First-principles data

cotunnite (PbCl2) (Pnma), (100) surface, ending in Cl over Cl and Pb, from the bulk band edges by r2SCAN+rVV10 -> surface ionisation energy 7.74 eV
ZnBa₂As₂ (Cmc2₁), 300 K by r2SCAN+rVV10 -> median group velocity of heat-carrying phonons along the direction of highest thermal conductivity 1.3 km s⁻¹, median lifetime of heat-carrying phonons along the direction of highest thermal conductivity 8.1 ps
Ba₈NSe₃S₃ (R-3m) by r2SCAN+rVV10 -> electric field gradient Vzz at S 0.25 ×10²¹ V/m², sulfur electric field gradient (EFG) asymmetry parameter 0.70, magnitude of CQ(S) 0.413 MHz, frequency of the uppermost S NQR line 0.223 MHz
SnPdEu (Pnma) by DFT (r2SCAN) -> Eu-5d N(EF) per eV per Eu atom 0.40, Eu-4f N(EF) per eV per Eu atom 0.66, Pd-4d N(EF) per eV per Pd atom 0.18, Sn-5s N(EF) per eV per Sn atom 0.033, Sn-5p N(EF) per eV per Sn atom 0.58